skutterudite Ru4YP12, (110)-oriented surface, outermost layer a half layer of P, subsurface 2 P | r2SCAN | mean surface energy 1.62 J/m² | mean tensile surface stress averaged over directions 0.4 N/m
P63/mmc BN(0001) on R3m InGaZnO4(11-20) | r2SCAN+rVV10 | work of separation 0.403 J/m² | shortest distance across 2.81 Å | interface dipole -0.515 eV
Ba6AgSb2I3 [C2/m] | r2SCAN+rVV10 | nearest neighbours (Ba–Ag) 3.41 Å | nearest neighbours (Ba–Sb) 3.41 Å | nearest neighbours (Ba–I) 3.59 Å
Y2CuO4 [I4/mmm] | r2SCAN+U | field gradient Vzz (Y) 2.91 ×10²¹ V/m² | field gradient's asymmetry (Y) 0.00 | field gradient Vzz (Cu) -4.22 ×10²¹ V/m² | field gradient's asymmetry (Cu) 0.00 | quadrupole coupling size (Cu) 22.4 MHz | highest NQR line (Cu) 11.2 MHz
C7H5IO2 [P21] | HSE06+D3 | theoretical band gap 3.19 eV
Ga6Ni2Zr3 [Pmmn] | r2SCAN | mean Bader basin volume (Zr) 15.0 Å³ | mean Bader basin volume (Ni) 14.2 Å³ | mean Bader basin volume (Ga) 17.2 Å³
CuCa2Sr3 [Immm] | r2SCAN | bulk modulus 16 GPa
NbSe4 [P4/mcc] | r2SCAN+rVV10 | shear modulus 42 GPa | Young's modulus 101 GPa
Co2Sc3Si3 [Cmcm], (010)-oriented surface, outermost layer 2 Sc, subsurface 2 Si | r2SCAN | moment within spheres of topmost atoms (Co) 0.87 μB
Au4Pd4Ge [I4/mmm] | HSE12s | volume 16.4 Å³/atom
MgIn2Se4 (magnesium indium selenide) [R-3m] | r2SCAN + SOC (remark: The undoped crystal's own electrons and holes change the coefficient by 10 μV/K or more up to 10¹⁹ per cm³ at 900 K, and the second set's often at heavier doping and lower temperature too. Those values, of which some even have their sign reversed, hang on the gap, and on giving electrons and holes the same relaxation time. r2SCAN usually makes a gap too narrow. HSE06 gives these bands a gap of 1.17 eV) | undoped conductivity over relaxation time (600 K) 0.0033 ×10¹⁸ per Ω m s | undoped conductivity over relaxation time (900 K) 0.071 ×10¹⁸ per Ω m s
Pt2PdSr6 [P-31m] | r2SCAN | permittivity at 633 nm (ε1) -6.3 | permittivity at 633 nm (ε2) 8.8
Ta6O19Te2 [P63/m], Ta_{i} center, at the defect's most favorable μ limit | r2SCAN+rVV10 with HSE06 band edges (remark: further charges may be stable) | formation energy with Fermi level at valence band top (charge +5) -8.00 eV
Zr2HfGe2 [P4/mbm] | r2SCAN | interband ε2 (0.5 eV) 44 | interband ε2 (0.75 eV) 39 | interband ε2 (1 eV) 28 | interband ε2 (1.25 eV) 19 | interband ε2 (1.5 eV) 19 | interband ε2 (2 eV) 17
Ni5Sb2 [C2/m] | r2SCAN | elastic constant (C46) -4.7 GPa
B2 CuTi [Pm-3m] | r2SCAN | states at the Fermi level per eV per atom of its element (Ti 3d) 0.54 | states at the Fermi level per eV per atom of its element (Cu 3d) 0.085
Ir2Co3 [I4/mmm] | LDA | magnetic moment 0.86 μB/atom
CrN [I4/mmm] | PBEsol+DMFT | largest lasting moment of a d shell in the paramagnet 2.669 μB | largest instantaneous moment of a d shell 2.919 μB
AlCdLiTe3 [Cm] | r2SCAN | density 4.622 g/cm³ | mean distance to the nearest neighbour 2.662 Å | lattice constant a 14.85 Å | lattice constant b 4.409 Å | lattice constant c 6.438 Å | β of the conventional cell 115.5 °
Al3CuNi [R3m], (11-20)-oriented surface, 5.5 Å thick film | HSE06 (remark: doubtful) | density of states within about 0.2 eV of the Fermi level 0.301 states/eV per atom
SnPbTe2 [Amm2], nanosheet, 2 monolayers | rev-vdW-DF2 | cleavage energy 0.46 J/m2
InGeTaS5 [P-1] | r2SCAN | electrons per atom (filled shells, In 5s) 1.8 | band centre from the valence band top (filled shells, In 5s) -2.56 eV | electrons per atom (filled shells, In 5p) 1.0 | electrons per atom (filled shells, Ge 4s) 1.2 | band centre from the valence band top (filled shells, Ge 4s) -10.17 eV | electrons per atom (filled shells, Ge 4p) 2.2
CuTa4Ge [I422] | PBEsol + SOC | resistivity rise at 300 K 0.35 % per K | resistivity at 77 K 7.6 μΩ cm | resistivity of 8nm wire along best of three axes at 300 K 34 μΩ cm | current weighted mean free path at 300 K 4.4 nm | Drude lifetime at 300 K 10 fs | electronic thermal conductivity by Wiedemann Franz at 300 K 18 W/(m K)
Au3Er3Sb4 [I-43d], T = 600 K | r2SCAN | median free path (heat carriers) 19 nm | median speed (heat carriers) 1.8 km/s | median lifetime (heat carriers) 11 ps
BeCdSi2Bi4 [I-4] | r2SCAN | lowest optical phonon at the zone centre (negative if imaginary) 36.27 cm⁻¹
VMo2W3 [P4/mmm] | r2SCAN+SOC | theoretical band gap 0.00 eV
C16H14MnN8 [P21/c] | r2SCAN+rVV10 | electrons per atom (filled shells, Mn 3d) 5.2 | band centre from the valence band top (filled shells, Mn 3d) -1.95 eV | electrons per atom (filled shells, C 2p) 2.5 | band centre from the valence band top (filled shells, C 2p) -5.79 eV | electrons per atom (filled shells, N 2p) 3.4 | band centre from the valence band top (filled shells, N 2p) -4.77 eV
In2Rb2Sb2O [C2/m], 121Sb Mössbauer spectrum | r2SCAN+rVV10 | isomer shift against InSb (Sb) -0.16 mm/s | quadrupole coupling (Sb) 3.45 mm/s | field gradient Vzz (Sb) -7.88 ×10²¹ V/m² | field gradient's asymmetry (Sb) 0.77
Ba3Cr2NbO9 [P-3m1] | r2SCAN+U | field gradient Vzz (Cr) -4.12 ×10²¹ V/m² | field gradient's asymmetry (Cr) 0.12 | quadrupole coupling size (Cr) 15.0 MHz | highest NQR line (Cr) 7.49 MHz | field gradient Vzz (Nb) -1.56 ×10²¹ V/m² | field gradient's asymmetry (Nb) 0.02
LuNbO4 [I41/amd] | HSE06 | density 6.496 g/cm³ | mean distance to the nearest neighbour 1.900 Å | lattice constant a 7.166 Å | lattice constant c 6.609 Å | mean distance from the Nb site to its 4 nearest neighbours 1.831 Å
Rh6MgSi4 [P-6m2] | vdW-DF-cx | theoretical band gap 0.00 eV
TaW3 [Cmcm] | r2SCAN | states at Fermi level with spin-orbit coupling 0.34 per eV per atom | cohesive energy with spin-orbit coupling 7.67 eV/atom